r2SCAN gives Au3 La2 Zn6 (P-62m) an intensity reflection coefficient at 450 nm of 58 %, an intensity reflection coefficient at 550 nm of 63 %, an intensity reflection coefficient at 633 nm of 67 % and an intensity reflection coefficient at 650 nm of 66 %.
r2SCAN predicts that Th2CoC (Cmcm) has an intensity reflection coefficient at 450 nm of 55 %, an intensity reflection coefficient at 550 nm of 56 %, an intensity reflection coefficient at 633 nm of 58 % and an intensity reflection coefficient at 650 nm of 58 %.